Computed values

ZrSe$_{2}$I$_{2}$ in C2/m, #12, 2D slab, 4-layer; r2SCAN+D3(BJ); cleavage energy: 0.2 J/m²
FeRhSe$_{2}$ in P-4m2, #115, 2D slab, 2-layer; rVV10; cleavage energy: 0.5 J/m²
zirconium trisulfide in P2$_{1}$/m, #11, 2D slab, 1L nanosheet; DFT-LDA; cleavage energy: 0.3 J/m²
TaNi2Te2 in Pnma, sheet, 2 layers; r2SCAN+D3(BJ); cleavage energy: 0.5 J/m²
Be$_{2}$H$_{3}$BO$_{5}$ in P1, #1, 2D slab, 1L nanosheet; MACE-MPA-0+D3(BJ) (machine-learned potential); cleavage energy: 2.1 J/m²
Sb$_{6}$SeTe$_{8}$ in C2/m, #12, 2D slab, 2-layer; r2SCAN+D3(BJ); cleavage energy: 0.3 J/m²
OsOF$_{3}$ in Cmcm, #63, 2D slab, 1L nanosheet; rVV10; cleavage energy: 0.5 J/m²
WReSe$_{4}$ in Pmmn, #59, 2D slab, 2-layer; r2SCAN+D3(BJ); cleavage energy: 0.5 J/m²